Computed values

[r2SCAN+U] MgAm6WO12 in R-3: hull distance = 95 meV/atom, total DOS at the Fermi energy = 0.28 per eV per atom, Sommerfeld parameter γ from the bare DOS at EF = 13.4 mJ/(mol K²), crystal density = 10.39 g/cm3, total DOS at the Fermi energy calculated with SOC = 0.31 per eV per atom
[DFT (r2SCAN)] Rh₂Al₈Si in #12: hull distance = 72 meV/atom, crystal binding energy relative to isolated atoms = 4.47 eV/atom, total DOS at the Fermi energy = 0.22 per eV per atom, Sommerfeld parameter γ from the bare DOS at EF = 5.6 mJ/(mol K²), crystal density = 4.46 g/cm3
[r2SCAN+U, harmonic, at constant volume] K5Cu3O4 in P-1: harmonic isochoric heat capacity at 298 K from r2SCAN with a Hubbard U correction = 265 J/(mol K)
[PBEsol+DMFT] HfTiSi in #189: coefficient of the T-linear term in the electronic heat capacity = 3.582 mJ/(mol K²)
[DFT (r2SCAN)] Ag₁₂Al₃Sn in #123: hull distance = 58 meV/atom, crystal binding energy relative to isolated atoms = 3.03 eV/atom, total DOS at the Fermi energy = 0.31 per eV per atom, Sommerfeld parameter γ from the bare DOS at EF = 11.7 mJ/(mol K²), crystal density = 9.01 g/cm3, E_form (SOC) = -0.001 eV/atom
[DFT (r2SCAN)] VRu₂Ir in #1: hull distance = 31 meV/atom, crystal binding energy relative to isolated atoms = 6.38 eV/atom, total DOS at the Fermi energy = 0.73 per eV per atom, Sommerfeld parameter γ from the bare DOS at EF = 6.88 mJ/(mol K²), crystal density = 13.63 g/cm3, E_form (SOC) = -0.287 eV/atom
[DFT (r2SCAN)] Zr₂TiNiIr₂Al₃ in #38: hull distance = 54 meV/atom, crystal binding energy relative to isolated atoms = 5.94 eV/atom, total DOS at the Fermi energy = 0.31 per eV per atom, Sommerfeld parameter γ from the bare DOS at EF = 6.57 mJ/(mol K²), crystal density = 8.63 g/cm3, E_form (SOC) = -0.860 eV/atom
[PET-OMAD-S (machine-learned potential)] changchengite (IrBiS): softest optical mode frequency at q = 0 (negative if unstable) = 77.18 1/cm, average linear thermal expansion coefficient at 300 K = 8.323 10⁻⁶/K, Grüneisen coefficient at a temperature of 300 K = 1.754, Cp(300 K) = 69.84 J/(mol K), absolute entropy at 298.15 K = 95.43 J/(mol K)
[PBEsol+DMFT] Pd₅Al₃ in #65: coefficient of the T-linear term in the electronic heat capacity = 6.512 mJ/(mol K²)
[r2SCAN+rVV10] AgRh₄Te₈ in #216: hull distance = 71 meV/atom, crystal binding energy relative to isolated atoms = 3.95 eV/atom, total DOS at the Fermi energy = 0.57 per eV per atom, Sommerfeld parameter γ from the bare DOS at EF = 17.6 mJ/(mol K²), crystal density = 7.49 g/cm3, E_form (SOC) = -0.374 eV/atom
[DFT (r2SCAN)] Co3SnB in Pm-3m: hull distance = 136 meV/atom, crystal binding energy relative to isolated atoms = 4.71 eV/atom, total DOS at the Fermi energy = 0.39 per eV per atom, Sommerfeld parameter γ from the bare DOS at EF = 4.60 mJ/(mol K²), crystal density = 8.87 g/cm3, E_form (SOC) = 0.023 eV/atom
[DFT (r2SCAN)] MgAu3Zn2 in Cmmm: hull distance = 8 meV/atom, crystal binding energy relative to isolated atoms = 2.84 eV/atom, total DOS at the Fermi energy = 0.23 per eV per atom, Sommerfeld parameter γ from the bare DOS at EF = 3.24 mJ/(mol K²), crystal density = 12.75 g/cm3, E_form (SOC) = -0.363 eV/atom
[r2SCAN+U+rVV10] InSnVF₆ in #1: constant-volume heat capacity at 50 K = 63.9 J/(mol K), constant-volume heat capacity at 100 K = 117.0 J/(mol K), constant-volume heat capacity at 200 K = 173.7 J/(mol K), constant-volume heat capacity at 298 K = 197.1 J/(mol K), constant-volume heat capacity at 600 K = 216.9 J/(mol K), constant-volume heat capacity at 1000 K = 221.4 J/(mol K)
[DFT (r2SCAN)] Eu₂ZnAl₇ in #99: hull distance = 0.0 meV/atom, crystal binding energy relative to isolated atoms = 3.45 eV/atom, total DOS at the Fermi energy = 0.25 per eV per atom, Sommerfeld parameter γ from the bare DOS at EF = 5.9 mJ/(mol K²), crystal density = 4.54 g/cm3
[PBEsol+DMFT] CsCl-type VRu: coefficient of the T-linear term in the electronic heat capacity = 10.122 mJ/(mol K²)
[r2SCAN+rVV10] La₄Se₃S in #221: hull distance = 16 meV/atom, crystal binding energy relative to isolated atoms = 5.82 eV/atom, total DOS at the Fermi energy = 0.61 per eV per atom, Sommerfeld parameter γ from the bare DOS at EF = 11.44 mJ/(mol K²), crystal density = 6.24 g/cm3
[PBEsol+DMFT] ZrTiZn₄ in #216: coefficient of the T-linear term in the electronic heat capacity = 37.158 mJ/(mol K²)
[DFT (r2SCAN)] ZrVCu in #38: hull distance = 53 meV/atom, crystal binding energy relative to isolated atoms = 4.81 eV/atom, total DOS at the Fermi energy = 0.93 per eV per atom, Sommerfeld parameter γ from the bare DOS at EF = 6.60 mJ/(mol K²), crystal density = 7.09 g/cm3
[DFT (r2SCAN)] Ti5Nb5Si6 in Amm2: hull distance = 70 meV/atom, crystal binding energy relative to isolated atoms = 5.96 eV/atom, total DOS at the Fermi energy = 0.71 per eV per atom, Sommerfeld parameter γ from the bare DOS at EF = 26.7 mJ/(mol K²), crystal density = 5.82 g/cm3
[PBEsol+DMFT] HfNbInC in #164: coefficient of the T-linear term in the electronic heat capacity = 2.284 mJ/(mol K²)
[PBEsol+DMFT] NbZrV2Se8 in P2/m, at 1 GPa: coefficient of the T-linear term in the electronic heat capacity = 41.20 mJ/(mol K²)
[DFT (r2SCAN)] Fe₄CoNi₇ in #2: hull distance = 82 meV/atom, crystal binding energy relative to isolated atoms = 4.72 eV/atom, total DOS at the Fermi energy = 0.61 per eV per atom, Sommerfeld parameter γ from the bare DOS at EF = 17.2 mJ/(mol K²), crystal density = 8.71 g/cm3
[DFT (r2SCAN)] BaSbTeO₆ in #149: hull distance = 130 meV/atom, crystal binding energy relative to isolated atoms = 4.40 eV/atom, total DOS at the Fermi energy = 0.32 per eV per atom, Sommerfeld parameter γ from the bare DOS at EF = 6.84 mJ/(mol K²), crystal density = 5.42 g/cm3, E_form (SOC) = -1.735 eV/atom
[DFT (r2SCAN)] zinc tantalate (ZnTa₂O₆) in #136: constant-volume heat capacity at 50 K = 30.6 J/(mol K), constant-volume heat capacity at 100 K = 73.8 J/(mol K), constant-volume heat capacity at 200 K = 137.7 J/(mol K), constant-volume heat capacity at 298 K = 171.9 J/(mol K), constant-volume heat capacity at 600 K = 207.9 J/(mol K), constant-volume heat capacity at 1000 K = 217.8 J/(mol K)